DFT results

| Crystal | Symmetry | Method | Result |
|---|---|---|---|
| pyrochlore Hg$_{2}$Ni$_{2}$OF$_{6}$ | - | r2SCAN+U | zz component of the O electric-field-gradient tensor in its principal axis system 0.006 ×10²¹ V/m²; η of the EFG at O 0.00 |
| Mg(NO$_{3}$)$_{3}$ | Cc, #9 | r2SCAN meta-GGA | zz component of the Mg electric-field-gradient tensor in its principal axis system 0.31 ×10²¹ V/m²; η of the EFG at Mg 0.65; Mg NQCC (absolute value) 1.50 MHz; highest Mg NQR frequency 0.422 MHz |
| YSc$_{3}$In$_{4}$ | Pmma, #51 | r2SCAN meta-GGA | zz component of the Y electric-field-gradient tensor in its principal axis system -2.43 ×10²¹ V/m²; η of the EFG at Y 0.51 |
| Fr$_{2}$NaSb | P6$_{3}$/mmc, #194 | r2SCAN+rVV10 | zz component of the Fr electric-field-gradient tensor in its principal axis system -2.16 ×10²¹ V/m²; η of the EFG at Fr 0.00; zz component of the Na electric-field-gradient tensor in its principal axis system 1.72 ×10²¹ V/m²; η of the EFG at Na 0.00; Na NQCC (absolute value) 4.32 MHz; highest Na NQR frequency 2.16 MHz |
| CaLa2SbN | P4/mmm | r2SCAN+rVV10 | zz component of the N electric-field-gradient tensor in its principal axis system 2.75 ×10²¹ V/m²; η of the EFG at N 0.00; N NQCC (absolute value) 1.36 MHz; highest N NQR frequency 1.02 MHz |
| Ru$_{2}$MnGa | P4/mmm, #123 | r2SCAN meta-GGA | zz component of the Ru electric-field-gradient tensor in its principal axis system -1.92 ×10²¹ V/m²; η of the EFG at Ru 0.00; Ru NQCC (absolute value) 21.3 MHz; highest Ru NQR frequency 6.40 MHz; zz component of the Mn electric-field-gradient tensor in its principal axis system 0.96 ×10²¹ V/m²; η of the EFG at Mn 0.00 |
| Mg$_{4}$ZnIn$_{5}$ | P4/mmm, #123 | r2SCAN meta-GGA | zz component of the Zn electric-field-gradient tensor in its principal axis system -0.88 ×10²¹ V/m²; η of the EFG at Zn 0.00; Zn NQCC (absolute value) 2.59 MHz; highest Zn NQR frequency 0.778 MHz |
| NaLiHfO$_{3}$ | C2/c, #15 | r2SCAN meta-GGA | zz component of the Na electric-field-gradient tensor in its principal axis system -0.80 ×10²¹ V/m²; η of the EFG at Na 0.81; Na NQCC (absolute value) 2.01 MHz; highest Na NQR frequency 1.11 MHz; zz component of the Li electric-field-gradient tensor in its principal axis system 0.29 ×10²¹ V/m²; η of the EFG at Li 0.07 |
| Ti5S2 | C2/c | r2SCAN meta-GGA | zz component of the S electric-field-gradient tensor in its principal axis system 2.62 ×10²¹ V/m²; η of the EFG at S 0.49; S NQCC (absolute value) 4.40 MHz; highest S NQR frequency 2.29 MHz |
| Cs$_{2}$ZnPb | Cmcm, #63 | r2SCAN meta-GGA | zz component of the Cs electric-field-gradient tensor in its principal axis system -2.85 ×10²¹ V/m²; η of the EFG at Cs 0.04; Cs NQCC (absolute value) 0.236 MHz; highest Cs NQR frequency 0.051 MHz; zz component of the Zn electric-field-gradient tensor in its principal axis system -11.7 ×10²¹ V/m²; η of the EFG at Zn 0.41 |
| Th$_{2}$Re$_{2}$Si$_{2}$C | C2/m, #12 | r2SCAN meta-GGA | zz component of the Th electric-field-gradient tensor in its principal axis system 11.1 ×10²¹ V/m²; η of the EFG at Th 0.93; Th NQCC (absolute value) 833 MHz; highest Th NQR frequency 223 MHz; zz component of the Re electric-field-gradient tensor in its principal axis system -16.6 ×10²¹ V/m²; η of the EFG at Re 0.65 |
| Gd2ReC2 | Pnma | r2SCAN meta-GGA | zz component of the Re electric-field-gradient tensor in its principal axis system -44.0 ×10²¹ V/m²; η of the EFG at Re 0.81; Re NQCC (absolute value) 2066 MHz; highest Re NQR frequency 564 MHz |